Simulation summary

Calculations on Cu4RhZr in F-43m, no. 216 with r²SCAN yield a Zr 4d orbital occupancy per atom of 3.2, a Zr 4d-band center vs. E_F (occupied states) of -2.45 eV, a Rh 4d orbital occupancy per atom of 8.5, a Rh 4d-band center vs. E_F (occupied states) of -2.00 eV, a Cu 3d orbital occupancy per atom of 9.7 and a Cu 3d-band center vs. E_F (occupied states) of -3.21 eV.

With r²SCAN, we obtain for SrRuN3 in P2/m a ħω_p (intraband, unscreened) of 2.71 eV, a minimum principal-axis bare plasma energy ħω_p,min of 1.47 eV, a lowest plasmon frequency of 10.73 eV, a localised surface plasmon Q factor (−ε_1/ε_2) for 633 nm light of 0.11, a percentage of solar radiation absorbed by an opaque slab of 53 % and a visible transmittance T_vis at a film thickness of 10 nm of 32 %.

With r²SCAN, we obtain for CdCs6F8 in R-3, no. 148 a ⟨q_Bader⟩(Cs) of 0.89 e, a ⟨q_Bader⟩(Cd) of 1.45 e and a ⟨q_Bader⟩(F) of -0.85 e.

Calculations on RhZrGe in Pnma, no. 62 with r²SCAN yield a stiffness coefficient c44 of 92.8 GPa, a stiffness coefficient c55 of 92.3 GPa and a stiffness coefficient c66 of 102 GPa.

Calculations on VSb2O5 in Pnma with r2SCAN+U yield a largest phonon frequency in the Brillouin zone of 1034 cm^-1, a highest zone-centre LO frequency of 1019 cm^-1, a phonon band center of 353 cm^-1, an equivalent Debye temperature for the first phonon frequency moment of 676 K, a largest phonon band gap of 262 cm^-1 and a vibrational energy at 0 K of 65.6 meV/atom.

With r2SCAN with HSE06 band edges, we obtain for a S monovacancy in FePS in P21/c, no. 14 (in the growth limit that most favours this defect) a defect formation energy at mid-gap of 3.04 eV.

Calculations on HfMg5 in P4/mmm, no. 123 with r²SCAN yield a ⟨q_Bader⟩(Mg) of 0.37 e and a ⟨q_Bader⟩(Hf) of -1.83 e.

With r²SCAN, we obtain for LaAsTe in Pnma a computed electronic band gap of 0.24 eV.

With PBEsol+DMFT, we obtain for CoAg2Al2 in Imm2 a largest screened d-shell local moment in the paramagnetic phase of 0.219 μ_B, an instantaneous d-shell moment (maximum over sites) of 1.372 μ_B and a mass enhancement factor of 1.325.

With r2SCAN+D3, we obtain for Ge13Se75Si12 glass (remark: a learned potential made the glass) an energy of formation of -0.204 eV/atom.

With LAK, we obtain for W7Ta in P4/mmm, no. 123 (remark: doubtful: it includes the strain energy of another functional's geometry) a heat of formation of -0.03 eV/atom.

Calculations on RuMoW in P4/nmm, no. 129 with PBEsol yield a min. optical phonon freq. at Γ (imag. as negative) of 86.34 cm^-1.